DFT results

orthorhombic LaInZnSn in Pmmm, No. 47 by PBEsol => longitudinal sound speed in the polycrystalline material 3.782 km/s, isotropic aggregate V_S 2.137 km/s, θ_D from the mean sound velocity 243.8 K
TlMnMoF6 in P-31c by r2SCAN+U => valence-band effective DOS at 300 K 1.7e+20 per cm³, valence-band separation E_v1 − E_v2 within the VBM spin channel 0.00 eV, separation of the valence-band edges of the two spin channels 1.63 eV
tetragonal CuAu4Zn5 in P4/mmm, No. 123 by r²SCAN => G 23.8 GPa, Young's modulus 67.5 GPa, Poisson's ratio (μ) 0.42, mass density 13 g/cm3, modulus of hydrostatic compression 135 GPa, elastic anisotropy (universal index) 14
bloedite-type Na2Fe(SO4)2·4H2O by r2SCAN+U => E_hull 0.0 meV/atom, mass density 2.44 g/cm3
ZnSeO3 in Pnma, S on O's site, site 8d at 0.19 0.08 0.37 by r2SCAN with HSE06 band edges (remark: further charges may be stable) => ZPL position for electron capture by a center of charge +2 3.57 eV, d_FC (electron capture, initial charge state +2) 2.38 eV, mean energy of the phonons coupled to electron capture by a center of charge +2 29 meV, lower limit of the Huang-Rhys parameter for electron capture at q = +2 83.0, classical barrier for electron capture by multiphonon emission at a center of charge +2 0.15 eV, peak photon energy emitted if electron capture by the +2 charge state is radiative 1.20 eV
hexagonal Ta4Rh3 in P6/mmm, No. 191 by r²SCAN => width of the photon-energy range with hyperbolic dispersion 0.00 eV, average interband contribution to Im(ε) in the 800–2500 nm range 54
monoclinic Co3(PO4)4 in P21/c, No. 14 by r2SCAN+U => magnetic moment 0.0 μB per atom
Rb2CeTbSe4 in P2/m by r2SCAN+rVV10 => DOS effective mass m_d* of the conduction band 1.2 m₀, N_c at 300 K 3.3e+19 per cm³, energy difference from the first conduction band to the next with the same spin 0.00 eV, E_CBM(opposite spin) − E_CBM 0.07 eV, m*_DOS,h 16 m₀, valence-band effective DOS at 300 K 1.5e+21 per cm³
CaC2O4·3H2O in P-1 by HSE06 => calculated electronic band gap 5.4 eV
tetragonal CaPd2PtB in P4/mmm, No. 123 by r²SCAN => atomic volume 16 Å3/atom
orthorhombic Ta6V2Pd in Immm, No. 71, uniaxial [010] strain of +0.5% by SevenNet-0 (machine-learned potential) (remark: doubtful: it relaxed to a cell whose proportions differ from the given one's by over 8%) => atomic volume 17 Å3/atom
rhombohedral RbTl(SO4)2 in R32, No. 155, mobile holes (h⁺) by HSE06 + spin-orbit coupling => Seebeck coefficient at 300 K and a carrier concentration of 1e+18 cm⁻³ 687 μV/K, Seebeck coefficient at 300 K and a carrier concentration of 1e+19 cm⁻³ 489 μV/K, Seebeck coefficient at 300 K and a carrier concentration of 1e+20 cm⁻³ 296 μV/K, Seebeck coefficient at 300 K and a carrier concentration of 1e+21 cm⁻³ 126 μV/K
Ca5B3O9F in Cm by r²SCAN => wavenumber of the lowest-lying optical phonon at the Brillouin zone centre (negative if imaginary) 35.55 cm-1, ε_∞ (isotropic average) 2.787, zero-frequency electronic refractive index (directional average) 1.669
monoclinic Hf2RuPdP2 in Cm, No. 8 by HSE06 => calculated electronic band gap 1.4 eV
monoclinic ErAgW2O8 in C2/m, No. 12 by r²SCAN => single-crystal elastic constant C11 175 GPa, single-crystal elastic constant C12 80.7 GPa, single-crystal elastic constant C13 90.3 GPa, single-crystal elastic constant C22 187 GPa, single-crystal elastic constant C23 99.0 GPa, single-crystal elastic constant C33 204 GPa
hexagonal Sc3Mg3Rh2 in P-62m, No. 189 by r²SCAN => width of the photon-energy range with hyperbolic dispersion 0.00 eV, average interband contribution to Im(ε) in the 800–2500 nm range 42
SrCa3Pt4Ga2 in C2 by WC => DOS within ~0.4 eV of E_F 0.432 states/eV per atom
Bi2Te3(0001) on top of K3P(10-10) by r2SCAN+rVV10 => work of interfacial separation 0.483 J m-2, shortest distance across the interface 2.52 Å, interface dipole barrier 2.21 eV
Zr6Ga2P in P-62m by HSE06 => atomic volume 20 Å3/atom
C14H17N5OS2Zn in P-1 by r2SCAN+rVV10 => Zn 3d PDOS per atom integrated over occupied states 9.9, DOS-weighted average of E − E_VBM over occupied Zn 3d states -4.98 eV, C 2p PDOS per atom integrated over occupied states 2.7, DOS-weighted average of E − E_VBM over occupied C 2p states -5.22 eV, O 2p PDOS per atom integrated over occupied states 4.5, DOS-weighted average of E − E_VBM over occupied O 2p states -3.61 eV
triclinic K3Tl(IO3)6 in P-1, No. 2 by r²SCAN => NN I–O separation 1.79 Å, NN Tl–O separation 2.21 Å, NN K–O separation 2.68 Å
tetragonal InGa2AlSb4 in I-4, No. 82 by HSE06 => calculated direct gap E_g,dir 0.961 eV
Eu(OH)F in C2/m by HSE06 => calculated minimum direct band gap 1.92 eV
NiAs-type TiSe in P63/mmc by PBEsol => DOS within ~0.2 eV of E_F 0.559 states/eV per atom, average band velocity magnitude at E_F 2.486 10⁵ m/s
tetragonal Mn2ZnIn in P4/mmm, No. 123 by r²SCAN => Mn 3d PDOS per atom integrated over occupied states 5.6, occupied Mn 3d band center relative to the Fermi level -3.17 eV, Zn 3d PDOS per atom integrated over occupied states 10, occupied Zn 3d band center relative to the Fermi level -7.64 eV, In 5s PDOS per atom integrated over occupied states 1.4, occupied In 5s band center relative to the Fermi level -6.42 eV
tetragonal silver gallium telluride in P-4m2, No. 115, electron carriers by r2SCAN + spin-orbit coupling (remark: The undoped crystal's own electrons and holes change the coefficient by 10 μV/K or more up to 10¹⁸ per cm³ at 300 K, up to 10¹⁹ at 600 K and up to 10¹⁹ at 900 K, and the second set's often at heavier doping and lower temperature too. Those values hang on the gap, and on giving electrons and holes the same relaxation time. r2SCAN usually makes a gap too narrow. HSE06 gives these bands a gap of 0.31 eV) => peak τ-scaled power factor σS²/τ at 300 K under the constraint abs(S) ≥ 100 μV K⁻¹ 4.1 ×10¹⁰ W/(m K² s), peak τ-scaled power factor σS²/τ at 600 K under the constraint abs(S) ≥ 100 μV K⁻¹ 13 ×10¹⁰ W/(m K² s), peak τ-scaled power factor σS²/τ at 900 K under the constraint abs(S) ≥ 100 μV K⁻¹ 29 ×10¹⁰ W/(m K² s)
monoclinic Mn4CrO8 in C2/m, No. 12, neutral native Mn interstitial (Mn_i), periodic cell with 26 atoms by r²SCAN (remark: not the ground state) => DOS within ~0.4 eV of E_F 0.221 states/eV per atom, degree of spin polarisation around E_F 86.36 %, total spin moment m_s of the cell 43 Bohr magnetons, largest local magnetic moment (spin contribution) 4.174 Bohr magnetons
CsLaPdO3 in C2/m by r²SCAN => Cs-site V_zz -12.3 ×10²¹ V/m², quadrupole asymmetry parameter for cesium 0.25, unsigned quadrupole coupling constant (QCC) of Cs 1.02 MHz, highest ν_NQR(Cs) 0.218 MHz, La-site V_zz 6.18 ×10²¹ V/m², quadrupole asymmetry parameter for lanthanum 0.60
bismuth platinate pyrochlore by r2SCAN shifted to the HSE06 gap => refractive index n (λ → ∞) 2.72, optical dielectric constant 7.38, index of refraction at 589 nm 2.93, photon energy hν at the 1 per micron onset of direct absorption 2.48 eV, calculated absorption edge offset above E_g 0.39 eV, photon energy hν at the 10 per micron onset of direct absorption 2.94 eV
rhombohedral CdZnTe2 in R3m, No. 160, H in an interstitial position (H_i), at the chemical potential limit most favorable to the defect by r2SCAN+rVV10 with HSE06 band edges => charge-state +1 formation energy (E_F at the VB maximum) 1.23 eV, charge-state -1 formation energy (E_F at the VB maximum) 2.96 eV
monoclinic CsNpGeI6 in C2, No. 5 by r2SCAN+rVV10 shifted to the HSE06 gap => refractive index n (λ → ∞) 2.00, optical dielectric constant 3.99, index of refraction at 589 nm 2.08, birefringence Δn at long wavelengths 0.060, 589 nm birefringence 0.083, V-number 16
Fm-3m Al(110) on Fdd2 Ba3P4(010) by r2SCAN+rVV10 => shortest distance across the interface 2.40 Å, interface dipole barrier 1.36 eV